Compound  Space group  Method  Remark  net magnetic moment per f.u. [μ_B]
orthorhombic Cs$_{2}$Co$_{3}$Se$_{4}$ (cesium cobalt selenide)  Ibam  r2SCAN+rVV10  -  0.00
tetragonal Mg$_{2}$PbGeP$_{4}$  I$\bar{4}$  DFT-r2SCAN  -  0.00
Ni4Pd13Sn3  P4/mmm  DFT-PBEsol  the magnetic order is undecided  3.84
tetragonal Tb$_{2}$CrN$_{2}$S$_{2}$  I4/mmm  DFT-r2SCAN  4f moments left out  0.00
testibiopalladite (PdSbTe)  -  r2SCAN+rVV10  -  0.00
rhombohedral KCuNiF$_{6}$ (potassium copper nickel fluoride)  R$\bar{3}$m  r2SCAN+U  -  0.00
hexagonal BaCo$_{2}$Ge (barium cobalt germanide)  P6$_{3}$/mmc  PBEsol+SOC  another spin order may be lower  2.22
SbSiTe3  R-3, no. 148  r2SCAN+rVV10  -  0.00